Simulation summary

formula	space group	method	calculated band gap including spin-orbit coupling [eV]
BiCoSc3	P21/m	DFT (r2SCAN)	0.00
Pt4Sr2GeSi3	P-4m2	DFT (r2SCAN)	0.00
SrCaMg2Sn2	P-3m1	hybrid DFT (HSE06)	0.00
La4PTeSe2	P2/m	r2SCAN+rVV10	0.00
YPt4Ga2	P42/mnm	DFT (r2SCAN)	0.00
Ir4La2GeP3	P-4m2	DFT (r2SCAN)	0.00
Y3Sb2As	I4/mmm	hybrid DFT (HSE06)	0.00
Ir3La6Ge	P21/m	DFT (r2SCAN)	0.00
BiSnAs2	R3m	r2SCAN+rVV10	0.00
ScTaRuRh	F-43m	DFT (r2SCAN)	0.00
AuSr3N	Pm-3m	r2SCAN+rVV10	0.00
TiCr2BiO8	Cmmm	r2SCAN+U	0.00